When I-42d CuInS2(110) on I-42d CuAlSe2(110), fit 2 is calculated with r2SCAN+rVV10, the work of separation is 1.31 J/m², the shortest distance across is 2.25 Å and the interface dipole is -0.16 eV.